First-principles data

formula & symmetry & system & theory & remark & result \\
\hline
ZrBaN$_{2}$ & P4/nmm & hole carriers & r2SCAN with spin–orbit coupling & - & absolute Seebeck coefficient S(T = 600 K) at doping level N = 1e+18 cm⁻³ 661 μV/K; absolute Seebeck coefficient S(T = 600 K) at doping level N = 1e+19 cm⁻³ 464 μV/K; absolute Seebeck coefficient S(T = 600 K) at doping level N = 1e+20 cm⁻³ 282 μV/K; absolute Seebeck coefficient S(T = 600 K) at doping level N = 1e+21 cm⁻³ 146 μV/K \\
La2(CN2)NCl & Cmmm & electrons & r2SCAN with spin–orbit coupling & - & absolute Seebeck coefficient S(T = 600 K) at doping level N = 1e+18 cm⁻³ -618 μV/K; absolute Seebeck coefficient S(T = 600 K) at doping level N = 1e+19 cm⁻³ -421 μV/K; absolute Seebeck coefficient S(T = 600 K) at doping level N = 1e+20 cm⁻³ -236 μV/K; absolute Seebeck coefficient S(T = 600 K) at doping level N = 1e+21 cm⁻³ -92 μV/K \\
fersmite (calcium metaniobate) & - & conduction electrons & HSE06 with spin–orbit coupling & The electrons are so heavy that they may hop rather than move in bands, which the calculation assumes & absolute Seebeck coefficient S(T = 600 K) at doping level N = 1e+18 cm⁻³ -843 μV/K; absolute Seebeck coefficient S(T = 600 K) at doping level N = 1e+19 cm⁻³ -645 μV/K; absolute Seebeck coefficient S(T = 600 K) at doping level N = 1e+20 cm⁻³ -446 μV/K; absolute Seebeck coefficient S(T = 600 K) at doping level N = 1e+21 cm⁻³ -246 μV/K \\
AuRbBr$_{3}$ & C2/m & conduction electrons & r2SCAN with spin–orbit coupling & The undoped crystal's own electrons and holes change the coefficient by 10 μV/K or more up to 10¹⁹ per cm³ at 600 K and up to 10¹⁹ at 900 K, and the second set's often at heavier doping and lower temperature too. Those values hang on the gap, and on giving electrons and holes the same relaxation time. r2SCAN usually makes a gap too narrow. HSE06 gives these bands a gap of 0.76 eV & absolute Seebeck coefficient S(T = 600 K) at doping level N = 1e+18 cm⁻³ -225 μV/K; absolute Seebeck coefficient S(T = 600 K) at doping level N = 1e+19 cm⁻³ -300 μV/K; absolute Seebeck coefficient S(T = 600 K) at doping level N = 1e+20 cm⁻³ -122 μV/K; absolute Seebeck coefficient S(T = 600 K) at doping level N = 1e+21 cm⁻³ -39 μV/K \\
PbHgNa$_{2}$ & F$\bar{4}$3m & conduction electrons & HSE06 with spin–orbit coupling & - & absolute Seebeck coefficient S(T = 600 K) at doping level N = 1e+18 cm⁻³ -47 μV/K; absolute Seebeck coefficient S(T = 600 K) at doping level N = 1e+19 cm⁻³ -47 μV/K; absolute Seebeck coefficient S(T = 600 K) at doping level N = 1e+20 cm⁻³ -51 μV/K; absolute Seebeck coefficient S(T = 600 K) at doping level N = 1e+21 cm⁻³ -59 μV/K \\
Tl3BiCl6 & P42/m & holes & r2SCAN with spin–orbit coupling & - & absolute Seebeck coefficient S(T = 600 K) at doping level N = 1e+18 cm⁻³ 657 μV/K; absolute Seebeck coefficient S(T = 600 K) at doping level N = 1e+19 cm⁻³ 459 μV/K; absolute Seebeck coefficient S(T = 600 K) at doping level N = 1e+20 cm⁻³ 266 μV/K; absolute Seebeck coefficient S(T = 600 K) at doping level N = 1e+21 cm⁻³ 98 μV/K \\
strontium magnesium diphosphate & P2$_{1}$/c & conduction electrons & HSE06 with spin–orbit coupling & - & absolute Seebeck coefficient S(T = 600 K) at doping level N = 1e+18 cm⁻³ -490 μV/K; absolute Seebeck coefficient S(T = 600 K) at doping level N = 1e+19 cm⁻³ -295 μV/K; absolute Seebeck coefficient S(T = 600 K) at doping level N = 1e+20 cm⁻³ -121 μV/K \\
Ca10(PO4)6Se & P-3 & electrons & r2SCAN with spin–orbit coupling & - & absolute Seebeck coefficient S(T = 600 K) at doping level N = 1e+18 cm⁻³ -589 μV/K; absolute Seebeck coefficient S(T = 600 K) at doping level N = 1e+19 cm⁻³ -392 μV/K; absolute Seebeck coefficient S(T = 600 K) at doping level N = 1e+20 cm⁻³ -206 μV/K; absolute Seebeck coefficient S(T = 600 K) at doping level N = 1e+21 cm⁻³ -56 μV/K \\
cesium beryllium borate fluoride & R32 & hole carriers & r2SCAN with spin–orbit coupling & - & absolute Seebeck coefficient S(T = 600 K) at doping level N = 1e+18 cm⁻³ 787 μV/K; absolute Seebeck coefficient S(T = 600 K) at doping level N = 1e+19 cm⁻³ 588 μV/K; absolute Seebeck coefficient S(T = 600 K) at doping level N = 1e+20 cm⁻³ 390 μV/K; absolute Seebeck coefficient S(T = 600 K) at doping level N = 1e+21 cm⁻³ 195 μV/K \\
vanadium diphosphide & C2/m & hole carriers & r2SCAN with spin–orbit coupling & The undoped crystal's own electrons and holes change the coefficient by 10 μV/K or more up to 10²¹ per cm³ at 300 K, up to 10²¹ at 600 K and up to 10²¹ at 900 K, and the second set's often at heavier doping and lower temperature too. Those values, of which some even have their sign reversed, hang on the overlap, and on giving electrons and holes the same relaxation time. r2SCAN can close a real gap. HSE06 gives these bands no gap & absolute Seebeck coefficient S(T = 600 K) at doping level N = 1e+18 cm⁻³ -10 μV/K; absolute Seebeck coefficient S(T = 600 K) at doping level N = 1e+19 cm⁻³ -9 μV/K; absolute Seebeck coefficient S(T = 600 K) at doping level N = 1e+20 cm⁻³ -1 μV/K; absolute Seebeck coefficient S(T = 600 K) at doping level N = 1e+21 cm⁻³ 50 μV/K \\
PtLa$_{2}$CaO$_{6}$ & P2$_{1}$/c & conduction electrons & HSE06 with spin–orbit coupling & - & absolute Seebeck coefficient S(T = 600 K) at doping level N = 1e+18 cm⁻³ -778 μV/K; absolute Seebeck coefficient S(T = 600 K) at doping level N = 1e+19 cm⁻³ -579 μV/K; absolute Seebeck coefficient S(T = 600 K) at doping level N = 1e+20 cm⁻³ -382 μV/K; absolute Seebeck coefficient S(T = 600 K) at doping level N = 1e+21 cm⁻³ -190 μV/K \\
rhombohedral germanium(II) telluride & - & hole carriers & r2SCAN with spin–orbit coupling & The undoped crystal's own electrons and holes change the coefficient by 10 μV/K or more up to 10¹⁸ per cm³ at 600 K and up to 10¹⁹ at 900 K, and the second set's often at heavier doping and lower temperature too. Those values hang on the gap, and on giving electrons and holes the same relaxation time. r2SCAN usually makes a gap too narrow. HSE06 gives these bands a gap of 0.61 eV & absolute Seebeck coefficient S(T = 600 K) at doping level N = 1e+18 cm⁻³ 291 μV/K; absolute Seebeck coefficient S(T = 600 K) at doping level N = 1e+19 cm⁻³ 373 μV/K; absolute Seebeck coefficient S(T = 600 K) at doping level N = 1e+20 cm⁻³ 198 μV/K; absolute Seebeck coefficient S(T = 600 K) at doping level N = 1e+21 cm⁻³ 71 μV/K \\
CuC$_{3}$N$_{3}$H$_{4}$Br & P$\bar{1}$ & conduction electrons & r2SCAN with spin–orbit coupling & - & absolute Seebeck coefficient S(T = 600 K) at doping level N = 1e+18 cm⁻³ -772 μV/K; absolute Seebeck coefficient S(T = 600 K) at doping level N = 1e+19 cm⁻³ -574 μV/K; absolute Seebeck coefficient S(T = 600 K) at doping level N = 1e+20 cm⁻³ -376 μV/K; absolute Seebeck coefficient S(T = 600 K) at doping level N = 1e+21 cm⁻³ -176 μV/K \\
Ba3In2O5Te & P4/mmm & holes & HSE06 with spin–orbit coupling & - & absolute Seebeck coefficient S(T = 600 K) at doping level N = 1e+18 cm⁻³ 170 μV/K; absolute Seebeck coefficient S(T = 600 K) at doping level N = 1e+19 cm⁻³ 369 μV/K; absolute Seebeck coefficient S(T = 600 K) at doping level N = 1e+20 cm⁻³ 194 μV/K; absolute Seebeck coefficient S(T = 600 K) at doping level N = 1e+21 cm⁻³ 105 μV/K \\
InAsS$_{4}$ & I$\bar{4}$ & hole carriers & r2SCAN with spin–orbit coupling & - & absolute Seebeck coefficient S(T = 600 K) at doping level N = 1e+18 cm⁻³ 743 μV/K; absolute Seebeck coefficient S(T = 600 K) at doping level N = 1e+19 cm⁻³ 545 μV/K; absolute Seebeck coefficient S(T = 600 K) at doping level N = 1e+20 cm⁻³ 352 μV/K; absolute Seebeck coefficient S(T = 600 K) at doping level N = 1e+21 cm⁻³ 184 μV/K \\
SnAg$_{2}$F$_{6}$ & P4$_{2}$/mnm & conduction electrons & HSE06 with spin–orbit coupling & - & absolute Seebeck coefficient S(T = 600 K) at doping level N = 1e+18 cm⁻³ -498 μV/K; absolute Seebeck coefficient S(T = 600 K) at doping level N = 1e+19 cm⁻³ -302 μV/K; absolute Seebeck coefficient S(T = 600 K) at doping level N = 1e+20 cm⁻³ -128 μV/K \\
HgCu$_{2}$SiTe$_{2}$S$_{2}$ & C2 & hole carriers & HSE06 with spin–orbit coupling & - & absolute Seebeck coefficient S(T = 600 K) at doping level N = 1e+18 cm⁻³ 522 μV/K; absolute Seebeck coefficient S(T = 600 K) at doping level N = 1e+19 cm⁻³ 330 μV/K; absolute Seebeck coefficient S(T = 600 K) at doping level N = 1e+20 cm⁻³ 180 μV/K; absolute Seebeck coefficient S(T = 600 K) at doping level N = 1e+21 cm⁻³ 108 μV/K \\
ilmenite-type sodium metabismuthate & - & conduction electrons & HSE06 with spin–orbit coupling & - & absolute Seebeck coefficient S(T = 600 K) at doping level N = 1e+18 cm⁻³ -466 μV/K; absolute Seebeck coefficient S(T = 600 K) at doping level N = 1e+19 cm⁻³ -272 μV/K; absolute Seebeck coefficient S(T = 600 K) at doping level N = 1e+20 cm⁻³ -107 μV/K \\
ZnSr$_{2}$AsP & Cmc2$_{1}$ & hole carriers & r2SCAN with spin–orbit coupling & - & absolute Seebeck coefficient S(T = 600 K) at doping level N = 1e+18 cm⁻³ 526 μV/K; absolute Seebeck coefficient S(T = 600 K) at doping level N = 1e+19 cm⁻³ 332 μV/K; absolute Seebeck coefficient S(T = 600 K) at doping level N = 1e+20 cm⁻³ 169 μV/K; absolute Seebeck coefficient S(T = 600 K) at doping level N = 1e+21 cm⁻³ 75 μV/K \\
GaSnO$_{4}$B & Pnma & conduction electrons & r2SCAN with spin–orbit coupling & - & absolute Seebeck coefficient S(T = 600 K) at doping level N = 1e+18 cm⁻³ -733 μV/K; absolute Seebeck coefficient S(T = 600 K) at doping level N = 1e+19 cm⁻³ -535 μV/K; absolute Seebeck coefficient S(T = 600 K) at doping level N = 1e+20 cm⁻³ -336 μV/K; absolute Seebeck coefficient S(T = 600 K) at doping level N = 1e+21 cm⁻³ -139 μV/K \\
SnAl$_{2}$S$_{4}$ & Cccm & hole carriers & r2SCAN with spin–orbit coupling & - & absolute Seebeck coefficient S(T = 600 K) at doping level N = 1e+18 cm⁻³ 563 μV/K; absolute Seebeck coefficient S(T = 600 K) at doping level N = 1e+19 cm⁻³ 369 μV/K; absolute Seebeck coefficient S(T = 600 K) at doping level N = 1e+20 cm⁻³ 204 μV/K; absolute Seebeck coefficient S(T = 600 K) at doping level N = 1e+21 cm⁻³ 75 μV/K \\
InGa2As3 & Cc & electrons & HSE06 with spin–orbit coupling & - & absolute Seebeck coefficient S(T = 600 K) at doping level N = 1e+18 cm⁻³ -220 μV/K; absolute Seebeck coefficient S(T = 600 K) at doping level N = 1e+19 cm⁻³ -81 μV/K \\
Al$_{2}$(SO$_{4}$)(OH)$_{3}$Cl·6H$_{2}$O & C2/c & conduction electrons & HSE06 with spin–orbit coupling & - & absolute Seebeck coefficient S(T = 600 K) at doping level N = 1e+18 cm⁻³ -493 μV/K; absolute Seebeck coefficient S(T = 600 K) at doping level N = 1e+19 cm⁻³ -298 μV/K; absolute Seebeck coefficient S(T = 600 K) at doping level N = 1e+20 cm⁻³ -125 μV/K \\
ordered SiTe$_{0.5}$Se$_{1.5}$ & Cm & conduction electrons & HSE06 with spin–orbit coupling & - & absolute Seebeck coefficient S(T = 600 K) at doping level N = 1e+18 cm⁻³ -529 μV/K; absolute Seebeck coefficient S(T = 600 K) at doping level N = 1e+19 cm⁻³ -333 μV/K; absolute Seebeck coefficient S(T = 600 K) at doping level N = 1e+20 cm⁻³ -154 μV/K; absolute Seebeck coefficient S(T = 600 K) at doping level N = 1e+21 cm⁻³ -63 μV/K \\